Y3Cu7Al2 (No. 166) by r²SCAN -> modulus of rigidity (G) 41.2 GPa, elastic modulus (E) 109 GPa, Poisson's ratio (μ) 0.32, density 6.55 g/cm^3, bulk modulus (K) 104 GPa, universal anisotropy index A^U 0.20
Cr8Tc (I4/mmm) by r²SCAN -> modulus of rigidity (G) 120 GPa, elastic modulus (E) 276 GPa
Dy2IrGa3 (P63/mmc) by r²SCAN -> modulus of rigidity (G) 75 GPa, elastic modulus (E) 186 GPa
MgZrPd2Cu2Al2 (No. 115) by r²SCAN -> modulus of rigidity (G) 39.2 GPa, elastic modulus (E) 107 GPa, Poisson's ratio (μ) 0.36, density 6.93 g/cm^3, bulk modulus (K) 129 GPa, universal anisotropy index A^U 1.0